Calculated properties

orthorhombic B1 K1 Na2 O3 (space group Pmmn), substitutional barium impurity at the potassium site, in the growth that favours it most
functional: r²SCAN with HSE06 band edges
defect formation energy E^f for a mid-gap Fermi level: -0.05 eV

tetragonal intermetallic Ac₂MgGa₇ (space group P4̄m2)
functional: r2SCAN
occupation n_6d per Ac atom: 2.2
centroid of the occupied Ac 6d PDOS (E_F = 0): -3.14 eV
occupation n_5f per Ac atom: 0.4
centroid of the occupied Ac 5f PDOS (E_F = 0): -3.21 eV
occupation n_4s per Ga atom: 1.0
centroid of the occupied Ga 4s PDOS (E_F = 0): -6.88 eV

ullmannite-type PdSbTe
functional: r²SCAN with the coupling to phonons
electronic specific heat coefficient γ calculated with r2SCAN: 4.07 mJ/(mol K²)

hexagonal tantalum niobium nitride TaNb₂N₃ (space group P6̄2c)
functional: PBEsol
D(E) averaged from about 0.4 eV below to about 0.4 eV above E_F: 0.162 states/eV per atom
ω_max(Γ) of the simulation cell: 695.8 1/cm
enthalpy of mixing ΔH_mix from the P6̄2m end members TaN and NbN: -5.108 meV per atom